Computed values

Within r²SCAN, cubic Pd₂ZrIn intermetallic (space group #225) is found to have a phonon contribution to the Helmholtz free energy (T = 50 K) of 20 meV per atom, a phonon contribution to the Helmholtz free energy (T = 100 K) of 13 meV per atom, a phonon contribution to the Helmholtz free energy (T = 200 K) of -15 meV per atom, a phonon contribution to the Helmholtz free energy (T = 298 K) of -54 meV per atom, a phonon contribution to the Helmholtz free energy (T = 600 K) of -218 meV per atom and a phonon contribution to the Helmholtz free energy (T = 1000 K) of -497 meV per atom. Within r2SCAN+rVV10, K2AuP (space group Cmcm) is found to have a phonon contribution to the Helmholtz free energy (T = 50 K) of 23 meV per atom, a phonon contribution to the Helmholtz free energy (T = 100 K) of 16 meV per atom, a phonon contribution to the Helmholtz free energy (T = 200 K) of -11 meV per atom, a phonon contribution to the Helmholtz free energy (T = 298 K) of -49 meV per atom, a phonon contribution to the Helmholtz free energy (T = 600 K) of -209 meV per atom and a phonon contribution to the Helmholtz free energy (T = 1000 K) of -482 meV per atom. Tb5O4(SeO3)2Cl3 (space group C2/m) was studied in r²SCAN, where its phonon contribution to the Helmholtz free energy (T = 50 K) equals 55 meV per atom, its phonon contribution to the Helmholtz free energy (T = 100 K) equals 52 meV per atom, its phonon contribution to the Helmholtz free energy (T = 200 K) equals 38 meV per atom, its phonon contribution to the Helmholtz free energy (T = 298 K) equals 16 meV per atom, its phonon contribution to the Helmholtz free energy (T = 600 K) equals -90 meV per atom and its phonon contribution to the Helmholtz free energy (T = 1000 K) equals -287 meV per atom. monoclinic Ba₂CoB₂O₆ (space group #12) was studied in r2SCAN+U, where its phonon contribution to the Helmholtz free energy (T = 50 K) equals 82 meV per atom, its phonon contribution to the Helmholtz free energy (T = 100 K) equals 80 meV per atom, its phonon contribution to the Helmholtz free energy (T = 200 K) equals 69 meV per atom, its phonon contribution to the Helmholtz free energy (T = 298 K) equals 51 meV per atom, its phonon contribution to the Helmholtz free energy (T = 600 K) equals -37 meV per atom and its phonon contribution to the Helmholtz free energy (T = 1000 K) equals -207 meV per atom. kesterite SnZnCuAgSe₄ was studied in r2SCAN+rVV10, where its phonon contribution to the Helmholtz free energy (T = 50 K) equals 24 meV per atom, its phonon contribution to the Helmholtz free energy (T = 100 K) equals 18 meV per atom, its phonon contribution to the Helmholtz free energy (T = 200 K) equals -8 meV per atom, its phonon contribution to the Helmholtz free energy (T = 298 K) equals -44 meV per atom, its phonon contribution to the Helmholtz free energy (T = 600 K) equals -200 meV per atom and its phonon contribution to the Helmholtz free energy (T = 1000 K) equals -467 meV per atom. Within r2SCAN+U+rVV10, rhombohedral CsMnCl₃ (cesium manganese chloride) (space group #166) is found to have a phonon contribution to the Helmholtz free energy (T = 50 K) of 23 meV per atom, a phonon contribution to the Helmholtz free energy (T = 100 K) of 17 meV per atom, a phonon contribution to the Helmholtz free energy (T = 200 K) of -9 meV per atom, a phonon contribution to the Helmholtz free energy (T = 298 K) of -46 meV per atom, a phonon contribution to the Helmholtz free energy (T = 600 K) of -203 meV per atom and a phonon contribution to the Helmholtz free energy (T = 1000 K) of -471 meV per atom. Within r²SCAN, cubic Hf₃SiO₈ (space group #215) is found to have a phonon contribution to the Helmholtz free energy (T = 50 K) of 78 meV per atom, a phonon contribution to the Helmholtz free energy (T = 100 K) of 77 meV per atom, a phonon contribution to the Helmholtz free energy (T = 200 K) of 69 meV per atom, a phonon contribution to the Helmholtz free energy (T = 298 K) of 55 meV per atom, a phonon contribution to the Helmholtz free energy (T = 600 K) of -21 meV per atom and a phonon contribution to the Helmholtz free energy (T = 1000 K) of -177 meV per atom. monoclinic Lu₁₅ScO₂₄ (lutetium scandium oxide) (space group #5) was studied in r²SCAN, where its phonon contribution to the Helmholtz free energy (T = 50 K) equals 59 meV per atom, its phonon contribution to the Helmholtz free energy (T = 100 K) equals 57 meV per atom, its phonon contribution to the Helmholtz free energy (T = 200 K) equals 46 meV per atom, its phonon contribution to the Helmholtz free energy (T = 298 K) equals 28 meV per atom, its phonon contribution to the Helmholtz free energy (T = 600 K) equals -67 meV per atom and its phonon contribution to the Helmholtz free energy (T = 1000 K) equals -248 meV per atom. Within r2SCAN+rVV10, monoclinic CdAg₂GeTe₃Se (space group #8) is found to have a phonon contribution to the Helmholtz free energy (T = 50 K) of 19 meV per atom, a phonon contribution to the Helmholtz free energy (T = 100 K) of 10 meV per atom, a phonon contribution to the Helmholtz free energy (T = 200 K) of -21 meV per atom, a phonon contribution to the Helmholtz free energy (T = 298 K) of -64 meV per atom, a phonon contribution to the Helmholtz free energy (T = 600 K) of -239 meV per atom and a phonon contribution to the Helmholtz free energy (T = 1000 K) of -530 meV per atom. Within r²SCAN, In3O3(PO4) (space group R3m) is found to have a phonon contribution to the Helmholtz free energy (T = 50 K) of 74 meV per atom, a phonon contribution to the Helmholtz free energy (T = 100 K) of 72 meV per atom, a phonon contribution to the Helmholtz free energy (T = 200 K) of 60 meV per atom, a phonon contribution to the Helmholtz free energy (T = 298 K) of 41 meV per atom, a phonon contribution to the Helmholtz free energy (T = 600 K) of -51 meV per atom and a phonon contribution to the Helmholtz free energy (T = 1000 K) of -227 meV per atom. Within r²SCAN, cubic GdRh₃C (gadolinium rhodium carbide) (space group #221) is found to have a phonon contribution to the Helmholtz free energy (T = 50 K) of 35 meV per atom, a phonon contribution to the Helmholtz free energy (T = 100 K) of 31 meV per atom, a phonon contribution to the Helmholtz free energy (T = 200 K) of 12 meV per atom, a phonon contribution to the Helmholtz free energy (T = 298 K) of -17 meV per atom, a phonon contribution to the Helmholtz free energy (T = 600 K) of -149 meV per atom and a phonon contribution to the Helmholtz free energy (T = 1000 K) of -383 meV per atom. tetragonal Na3SbS4 (space group P-421c) was studied in r²SCAN, where its phonon contribution to the Helmholtz free energy (T = 50 K) equals 30 meV per atom, its phonon contribution to the Helmholtz free energy (T = 100 K) equals 26 meV per atom, its phonon contribution to the Helmholtz free energy (T = 200 K) equals 4 meV per atom, its phonon contribution to the Helmholtz free energy (T = 298 K) equals -28 meV per atom, its phonon contribution to the Helmholtz free energy (T = 600 K) equals -169 meV per atom and its phonon contribution to the Helmholtz free energy (T = 1000 K) equals -416 meV per atom. cubic NbRhGe (niobium rhodium germanide) (space group #216) was studied in r²SCAN, where its phonon contribution to the Helmholtz free energy (T = 50 K) equals 36 meV per atom, its phonon contribution to the Helmholtz free energy (T = 100 K) equals 33 meV per atom, its phonon contribution to the Helmholtz free energy (T = 200 K) equals 18 meV per atom, its phonon contribution to the Helmholtz free energy (T = 298 K) equals -7 meV per atom, its phonon contribution to the Helmholtz free energy (T = 600 K) equals -127 meV per atom and its phonon contribution to the Helmholtz free energy (T = 1000 K) equals -345 meV per atom. Within r2SCAN+rVV10, monoclinic CH₂HgN₅ (space group #14) is found to have a phonon contribution to the Helmholtz free energy (T = 50 K) of 164 meV per atom, a phonon contribution to the Helmholtz free energy (T = 100 K) of 162 meV per atom, a phonon contribution to the Helmholtz free energy (T = 200 K) of 152 meV per atom, a phonon contribution to the Helmholtz free energy (T = 298 K) of 138 meV per atom, a phonon contribution to the Helmholtz free energy (T = 600 K) of 71 meV per atom and a phonon contribution to the Helmholtz free energy (T = 1000 K) of -61 meV per atom. hexagonal WTiZnBa₃O₉ (space group #186) was studied in r²SCAN, where its phonon contribution to the Helmholtz free energy (T = 50 K) equals 56 meV per atom, its phonon contribution to the Helmholtz free energy (T = 100 K) equals 54 meV per atom, its phonon contribution to the Helmholtz free energy (T = 200 K) equals 41 meV per atom, its phonon contribution to the Helmholtz free energy (T = 298 K) equals 20 meV per atom, its phonon contribution to the Helmholtz free energy (T = 600 K) equals -84 meV per atom and its phonon contribution to the Helmholtz free energy (T = 1000 K) equals -277 meV per atom. monoclinic Ca₂RhZrO₆ (calcium rhodium zirconium oxide) (space group #14) was studied in r²SCAN, where its phonon contribution to the Helmholtz free energy (T = 50 K) equals 61 meV per atom, its phonon contribution to the Helmholtz free energy (T = 100 K) equals 60 meV per atom, its phonon contribution to the Helmholtz free energy (T = 200 K) equals 51 meV per atom, its phonon contribution to the Helmholtz free energy (T = 298 K) equals 35 meV per atom, its phonon contribution to the Helmholtz free energy (T = 600 K) equals -53 meV per atom and its phonon contribution to the Helmholtz free energy (T = 1000 K) equals -225 meV per atom. ReAlGe (space group I4mm) was studied in r²SCAN, where its phonon contribution to the Helmholtz free energy (T = 50 K) equals 42 meV per atom, its phonon contribution to the Helmholtz free energy (T = 100 K) equals 40 meV per atom, its phonon contribution to the Helmholtz free energy (T = 200 K) equals 28 meV per atom, its phonon contribution to the Helmholtz free energy (T = 298 K) equals 5 meV per atom, its phonon contribution to the Helmholtz free energy (T = 600 K) equals -105 meV per atom and its phonon contribution to the Helmholtz free energy (T = 1000 K) equals -309 meV per atom. Ti4GaC2 (space group Cmcm) was studied in r²SCAN, where its phonon contribution to the Helmholtz free energy (T = 50 K) equals 62 meV per atom, its phonon contribution to the Helmholtz free energy (T = 100 K) equals 61 meV per atom, its phonon contribution to the Helmholtz free energy (T = 200 K) equals 53 meV per atom, its phonon contribution to the Helmholtz free energy (T = 298 K) equals 38 meV per atom, its phonon contribution to the Helmholtz free energy (T = 600 K) equals -48 meV per atom and its phonon contribution to the Helmholtz free energy (T = 1000 K) equals -217 meV per atom.